Calculated properties

TaTi2W3 (#38); hybrid DFT (HSE06); volume of the unit cell (12 atoms) 195.9 Å³; volume per atom 16.33 Å³
Rb2CaCl2I2 (I4/mmm); PET-MAD-S 1.6 (machine-learned potential); volume of the unit cell 538.2 Å³; number of formula units Z 2